rhombohedral CaUO4 (T/K = 600) was studied in r2SCAN meta-GGA, where its force from third-order IFCs as % of that from second-order IFCs at classical thermal displacements equals 18, its percent of heat-carrying phonon scattering due to four-phonon processes equals 8 and its percentage contribution of tunneling to thermal conductivity equals 11.
Within r2SCAN+U, BaCo2(PO4)2 (space group #148) (T/K = 600) is found to have a force from third-order IFCs as % of that from second-order IFCs at classical thermal displacements of 19, a percent of heat-carrying phonon scattering due to four-phonon processes of 16 and a percentage contribution of tunneling to thermal conductivity of 19.